Calculated properties

| Formula | Symmetry | Case | Method | Volume per atom [Å³ per atom] |
|---|---|---|---|---|
| Ba4GeS4Se4Si | Pm | +0.75% [010] uniaxial strain | PBEsol | 28 |
| Mg5O6V | C2/m | - | r²SCAN+U | 9 |
| In4Sn | C2/m | biaxially strained by +1.5% in the (001) plane | rev-vdW-DF2 | 28 |
| AsGa2In2Sb3 | R-3m | -1.5% [0001] uniaxial strain | PET-OMAD-S (machine-learned potential) | 24 |
| AsCs5I3K | P21/m | - | r2SCAN | 57 |
| Co4FeTi3 | Im-3m | - | vdW-DF-cx | 12 |
| AgZnGaS3 | Cm | - | r2SCAN | 21 |
| PtCd4 | I4/m | - | r²SCAN+D3(BJ) | 19 |